First-principles data

Q: What does r²SCAN give for Nb4Si (space group P4_2/mmc, no. 131)?
A: The volume of the conventional unit cell (40 atoms) is 676.4 Å³.

Q: What does r²SCAN give for MoSi2-type Au2Al (space group I4/mmm, no. 139)?
A: The cell volume (6 atoms) is 98.25 Å³.

Task: estimate the PET-MAD-S 1.6 (machine-learned potential) result for CdHg2Zn2S5 (space group R3m).
Answer: unit cell volume (hexagonal axes) 696.6 Å³ and number of formula units Z 3

Task: estimate the GAM result for BaSr2Te3 (space group C2/c, no. 15).
Answer: unit-cell volume 1010 Å³ and number of formula units Z 4

Task: estimate the PET-OMat-S (machine-learned potential) result for C14 HfFe2 (space group P6_3/mmc, no. 194).
Answer: volume of the conventional unit cell 166.9 Å³ and number of atoms in the cell 12

Task: estimate the SevenNet-l3i5 (machine-learned potential) result for Pb2ZrTiO6 (space group P4mm, no. 99).
Answer: unit-cell volume 143.5 Å³ and number of atoms in the cell 10

Task: estimate the GGA-PBE result for GaInN2 (space group Pmc21).
Answer: cell volume (8 atoms) 110.3 Å³

Q: What does r2SCAN+U give for Co3FeO4 (space group P2_1, no. 4)?
A: The unit cell volume is 193.0 Å³, the number of atoms in the cell is 16 and the volume per atom is 12.06 Å³.

Q: What does r²SCAN give for Hf3TiRh4Ge4 (space group Pm, no. 6)?
A: The conventional cell volume is 192.6 Å³ and the number of formula units Z is 1.

Q: What does HSE give for BeCd2HgTe4 (space group I-42m, no. 121)?
A: The conventional cell volume is 503.7 Å³ and the number of formula units Z is 2.

Q: What does GGA-PBEsol give for LaRu2As2 (space group I4/mmm, no. 139)?
A: The volume of the unit cell is 183.1 Å³, the number of formula units Z is 2 and the volume per atom is 18.31 Å³.

Task: estimate the HSE result for NiPtCu8 (space group P2/m, no. 10).
Answer: volume of the unit cell 121.9 Å³, number of formula units Z 1 and volume per atom 12.19 Å³

Q: What does GGA-PBE give for TiIn (space group P4/mmm, no. 123)?
A: The unit-cell volume is 38.54 Å³ and the number of formula units Z is 1.

Q: What does HSE give for Ba2Cu2HfS5 (space group C2/m)?
A: The cell volume V (20 atoms) is 448.6 Å³.

Task: estimate the SevenNet-l3i5 (machine-learned potential) result for Cs4OCl2 (space group I4/mmm, no. 139).
Answer: unit cell volume 580.5 Å³, number of formula units Z 2 and volume per atom 41.47 Å³

Task: estimate the PET-OMAD-S (machine-learned potential) result for Ca3Ag2 (space group Immm, no. 71).
Answer: volume of the conventional unit cell (10 atoms) 279.9 Å³ and volume per atom 27.99 Å³

Task: estimate the r²SCAN result for Hg2Mg4S3Se3 (space group P3m1, no. 156).
Answer: conventional cell volume (12 atoms) 305.9 Å³

Q: What does r2SCAN+rVV10 give for CuAu-type MnRh?
A: The unit cell volume (Z = 1) is 27.33 Å³.

Q: What does GFN1-xTB (tight binding) give for wurtzite BeTe?
A: The unit cell volume is 85.66 Å³ and the number of formula units Z is 2.

Task: estimate the GGA-PBEsol result for RuCo5 (space group C2/m, no. 12).
Answer: unit cell volume 131.3 Å³ and number of atoms in the cell 12

Task: estimate the PET-OMat-S (machine-learned potential) result for NbTa2W3 (space group P-3m1, no. 164).
Answer: cell volume 102.4 Å³ and number of formula units Z 1

Q: What does GGA-PBEsol give for KSrMg4 (space group F-43m, no. 216)?
A: The volume of the unit cell is 756.3 Å³ and the number of atoms in the cell is 24.

Task: estimate the r²SCAN result for Mn3FeNi6 (space group Pm, no. 6).
Answer: cell volume (10 atoms) 116.5 Å³

Task: estimate the PET-OMat-S (machine-learned potential) result for MgCo5 (space group P-62m).
Answer: unit cell volume (6 atoms) 70.84 Å³